perovskite GaO3Y by r2SCAN meta-GGA => mass-specific heat capacity at room temperature 0.480 kJ/(kg K)